DFT results

- Ca$_{4}$Cu(100) surface [C2/m]: r2SCAN meta-GGA surface formation energy 0.46 J/m2
- C$_{14}$H$_{8}$Mn$_{2}$MoN$_{12}$ [P-1]: r²SCAN+rVV10 cell volume per atom 12.9 Å^3/atom
- MoSi$_{2}$N$_{4}$/WTe$_{2}$ vdW heterojunction: r²SCAN+rVV10 binding energy per unit area 19.0 meV/Å², interlayer distance 3.60 Å, interface dipole (ID) -0.137 eV
- Fe$_{3}$Al$_{2}$Ge [P6$_{3}$/mmc]: r2SCAN meta-GGA B$_{0}$ 143 GPa
- a-Se$_{29}$Te$_{27}$Ge$_{24}$S$_{20}$: r2SCAN meta-GGA (remark: a learned potential made the glass) static dielectric constant 11.037
- Ba4TiSb4 [P42/nmc], Ba vacancy: r²SCAN+rVV10 with HSE06 band edges unpaired electron count at charge +2 0.00, unpaired electron count at charge 0 0.00, unpaired electron count at charge -1 1, unpaired electron count at charge -2 0.00
- Cr$_{2}$FeNi [Pmmm]: r2SCAN meta-GGA interband contribution to ε$_{2}$ at 3 eV 20, interband contribution to ε$_{2}$ at 5 eV 8.0
- SrLa$_{4}$Te$_{6}$ [Cmcm]: r²SCAN+rVV10 V$_{zz}$(Sr) 5.11 ×10²¹ V/m², EFG asymmetry parameter η at the Sr site 0.47, magnitude of C$_{Q}$(Sr) 37.7 MHz, maximum strontium nuclear quadrupole resonance (NQR) frequency 6.16 MHz
- HgV$_{2}$Se$_{4}$ [C2/m]: HSE06 hybrid DFT theoretical band gap E$_{g}$ 0.00 eV
- C10H18AuClCuN4O4 [C2221]: r²SCAN+rVV10 Cu-site μ$_{spin}$ magnitude (incl. SOC) 0.63 Bohr magnetons
- Y$_{4}$Cd$_{2}$MgZnAs$_{4}$O$_{4}$ [I-42m]: HSE06 hybrid DFT m$_{h}$* (harmonic average over directions) 0.381 m_0, mixing enthalpy with respect to P-4m2 Y$_{2}$CdZnAs$_{2}$O$_{2}$ and P-4m2 Y$_{2}$CdMgAs$_{2}$O$_{2}$ 1.518 meV/atom
- C$_{3}$S$_{8}$ [P-1]: HSE06 hybrid DFT theoretical min. direct gap 2.52 eV, theoretical band gap including spin-orbit coupling 2.18 eV
- Ca$_{2}$MnSbO$_{6}$ [P2$_{1}$/m], at a temperature of 300 K: r²SCAN+U 100 × F$_{cubic}$/F$_{harmonic}$ at classical thermal displacements 15, percentage of the inverse lifetime of heat-carrying phonons due to four-phonon collisions 13, percentage contribution of tunneling to thermal conductivity 12
- Ca3GeO [Pnma], (100) surface, ending in Ca over CaGeO: r2SCAN meta-GGA (remark: The ionisation energy lies outside the usual range, so it may be wrong) surface relaxation Δz of the outer Ca atoms (relative to the slab center, outward positive) -0.34 Å
- Zr$_{2}$AgAl [P4/mmm], uniaxially strained by +0.5% along [110]: EAM (force field) lowest optical phonon frequency at Γ (imaginary shown as negative) 79.58 cm⁻¹
- Ti$_{2}$GeSi$_{3}$(010) surface [Pmmn], terminated by Ti$_{2}$GeSi$_{3}$ over Ti$_{2}$GeSi$_{3}$: r2SCAN meta-GGA directionally averaged tensile surface stress 2.4 N/m